Crystal & Symmetry & Method & Result \\
\hline
Tl$_2$CaPbO$_6$ & R3, rhombohedral & r²SCAN & cell volume (hexagonal axes, Z = 3) 432.6 Å³ \\
MgTl$_2$Se$_4$ & R-3m, rhombohedral & BEEF-vdW & cell volume (hexagonal axes, 21 atoms) 651.9 Å³ \\
ordered Y$_3$Au$_2$Al$_{0.5}$Ga$_{0.5}$ & Cmmm, orthorhombic & GGA-PBEsol & unit cell volume 538.0 Å³; number of atoms in the cell 24; volume per atom 22.42 Å³ \\
Fe$_3$Sn & R-3m, rhombohedral & r²SCAN & volume of the unit cell (hexagonal axes) 674.4 Å³; number of formula units Z 12 \\
cubic diamond (carbon) & - & HSE06+D3 & unit-cell volume 44.08 Å³; number of atoms in the cell 8 \\
hexagonal tantalum diboride & - & GGA-PBEsol & unit-cell volume 27.15 Å³; number of formula units Z 1 \\
In$_2$GaAs$_3$ & Imm2, orthorhombic & MACE-MPA-0 (machine-learned potential) & volume of the conventional unit cell (12 atoms) 332.7 Å³ \\
SiGe$_3$ & R3m, rhombohedral & GFN1-xTB (tight binding) & volume of the unit cell (hexagonal axes) 569.5 Å³; number of formula units Z 6 \\
CoNi$_3$CuAl$_5$ & P4mm, tetragonal & r²SCAN & unit cell volume (Z = 1) 118.9 Å³ \\
SnGe$_7$B$_{24}$ & Cm, monoclinic & HSE & volume of the conventional unit cell 692.5 Å³; number of formula units Z 2 \\
HoTaO4 & C2/c & HSE & volume of the unit cell (Z = 4) 289.9 Å³ \\
NbVSiGe & Pmmm, orthorhombic & PET-MAD-S 1.6 (machine-learned potential) & unit cell volume 60.54 Å³; number of atoms in the cell 4 \\